Task: estimate the r2SCAN+rVV10 result for Pm-3m NbIr3(110) on F-43m YNiSb(110).
Answer: shortest film–substrate distance 2.45 Å and potential step due to the interface dipole 1.01 eV

Task: estimate the r2SCAN+rVV10 result for Pm-3m Sr3SnO(111) on P-3m1 CaMg2Sb2(0001).
Answer: shortest film–substrate distance 1.92 Å and potential step due to the interface dipole 0.60 eV

Q: What does r2SCAN+rVV10 give for the copper(110)/yttrium fluoride (010) interface?
A: The shortest film–substrate distance is 2.19 Å and the potential step due to the interface dipole is 0.904 eV.

Q: What does r2SCAN+rVV10 give for the tantalum nitride (10-10) (P-62m)/copper cadmium tin sulfide (103) interface?
A: The shortest film–substrate distance is 2.13 Å and the potential step due to the interface dipole is -1.33 eV.

Task: estimate the r2SCAN+rVV10 result for the indium monotelluride (110)/rhombohedral germanium telluride (11-20) interface.
Answer: shortest film–substrate distance 2.87 Å and potential step due to the interface dipole -0.09 eV

Task: estimate the r2SCAN+rVV10 result for the triiron silicide (111)/rhombohedral indium monoselenide (0001) interface.
Answer: shortest film–substrate distance 2.38 Å and potential step due to the interface dipole -1.57 eV

Q: What does r2SCAN+rVV10 give for the Sr2Nb5O9(001)/thorium(IV) phosphide (100) interface?
A: The shortest film–substrate distance is 2.37 Å and the potential step due to the interface dipole is -0.156 eV.

Q: What does r2SCAN+rVV10 give for the molybdenum(110)/zinc aluminate (110) interface?
A: The shortest film–substrate distance is 2.15 Å and the potential step due to the interface dipole is -0.350 eV.